DFT results

Task: estimate the r²SCAN with HSE06's shift result for amorphous Sb44Te56 (remark: a learned potential made the glass).
Answer: refractive index at 1550 nm 5.366

Q: What does r²SCAN with HSE06's shift give for non-crystalline Te₀.₄₈Ge₀.₂₂Sb₀.₂Se₀.₁ (remark: a learned potential made the glass)?
A: The refractive index at 1550 nm is 4.337.

Q: What does r²SCAN with HSE06's shift give for non-crystalline Se₀.₅₉Ge₀.₂₂Sb₀.₁₄Sn₀.₀₅ (remark: a learned potential made the glass)?
A: The refractive index at 1550 nm is 3.014.

Task: estimate the r²SCAN with HSE06's shift result for non-crystalline Te₀.₆₆Ge₀.₁₉Si₀.₀₈Se₀.₀₇ (remark: a learned potential made the glass).
Answer: refractive index at 1550 nm 3.956

Task: estimate the r²SCAN with HSE06's shift result for amorphous Ge50Si13Te37 (remark: a learned potential made the glass).
Answer: refractive index at 1550 nm 4.468

Task: estimate the r²SCAN with HSE06's shift result for amorphous As25Ga13Se62 (remark: a learned potential made the glass).
Answer: refractive index at 1550 nm 2.867

Task: estimate the r²SCAN with HSE06's shift result for non-crystalline Te₀.₆₃Ge₀.₃Ga₀.₀₇ (remark: a learned potential made the glass).
Answer: refractive index at 1550 nm 3.968

Q: What does r²SCAN with HSE06's shift give for amorphous Si35Te50Se15 (remark: a learned potential made the glass)?
A: The refractive index at 1550 nm is 2.684.

Q: What does r²SCAN with HSE06's shift give for non-crystalline Se₀.₄₆Ge₀.₃₁S₀.₂₃ (remark: a learned potential made the glass)?
A: The refractive index at 1550 nm is 2.289.

Q: What does r²SCAN with HSE06's shift give for non-crystalline Te₀.₅₆Ge₀.₃₉P₀.₀₅ (remark: a learned potential made the glass)?
A: The refractive index at 1550 nm is 4.774.

Q: What does r²SCAN with HSE06's shift give for non-crystalline Si₀.₃₉Ge₀.₃₁Te₀.₃ (remark: a learned potential made the glass)?
A: The refractive index at 1550 nm is 4.400.

Q: What does r²SCAN with HSE06's shift give for amorphous Ge32Sb26Te28Se14 (remark: a learned potential made the glass)?
A: The refractive index at 1550 nm is 4.697.

Task: estimate the r²SCAN with HSE06's shift result for non-crystalline As₀.₃₂S₀.₂₈Te₀.₂₁Ge₀.₁₉ (remark: a learned potential made the glass).
Answer: refractive index at 1550 nm 3.191

Q: What does r²SCAN with HSE06's shift give for amorphous As21S79 (remark: a learned potential made the glass)?
A: The refractive index at 1550 nm is 2.318.

Task: estimate the r²SCAN with HSE06's shift result for non-crystalline Se₀.₅₄Si₀.₄₆ (remark: a learned potential made the glass).
Answer: refractive index at 1550 nm 2.411